DFT results

Calculations on a neutral vacant O site in rhombohedral MnZnO3 in No. 148 (O-rich conditions) with r2SCAN+U yield a ΔEf of 3.2 eV.